Simulation summary

According to MACE-MPA-0 (machine-learned potential), Ir3RuO8 (R-3) has a conventional cell volume (hexagonal axes, Z = 3) of 365.3 Å³.
At the GGA-PBE level, Mo4VB15 (P-6m2) shows a conventional cell volume (Z = 1) of 168.2 Å³.
At the r2SCAN+rVV10 level, Au5SiP (P4/mmm) shows a conventional cell volume (Z = 1) of 122.5 Å³ and a volume per atom of 17.50 Å³.
According to GGA-PBEsol, H4ZnO2Br2 (C2/m) has a conventional cell volume of 269.5 Å³ and a number of formula units Z of 2.
According to r2SCAN+SOC, InK2Cl3 (Immm) has a conventional cell volume (Z = 2) of 379.8 Å³.
According to r2SCAN+rVV10, SrGe2P2 (C2/m) has a conventional cell volume (Z = 2) of 218.3 Å³.
According to r²SCAN, Al2Pd8Hf (Immm) has a conventional cell volume of 339.0 Å³ and a number of formula units Z of 2.
At the r2SCAN+rVV10 level, HgAg2GeSe3S (Cm) shows a conventional cell volume of 399.2 Å³, a number of formula units Z of 2 and a volume per atom of 24.95 Å³.
According to PET-OMat-S (machine-learned potential), NiSi2 (nickel disilicide) (Fm-3m) has a conventional cell volume of 160.1 Å³ and a number of formula units Z of 4.
At the r2SCAN+rVV10 level, CuGaSi2As4 (I-4) shows a conventional cell volume (16 atoms) of 333.3 Å³ and a volume per atom of 20.83 Å³.
According to PBE+D3(BJ), AlIn2As3 (P3m1) has a conventional cell volume (6 atoms) of 159.6 Å³.
According to MACE-MPA-0 (machine-learned potential), Pd3ZrSi2Ge2 (Pm) has a conventional cell volume (8 atoms) of 134.0 Å³.
According to GGA-PBEsol, VTiZr2Si8 (P2) has a conventional cell volume (12 atoms) of 176.6 Å³ and a volume per atom of 14.71 Å³.
At the r²SCAN level, AuCoSe4 (P2/m) shows a conventional cell volume (6 atoms) of 125.3 Å³.
At the r2SCAN+SOC level, ZnZr2N (Cmcm) shows a conventional cell volume (Z = 4) of 249.7 Å³.
According to BEEF-vdW, CaAl4O7 (calcium dialuminate) (C2/c) has a conventional cell volume (48 atoms) of 617.3 Å³.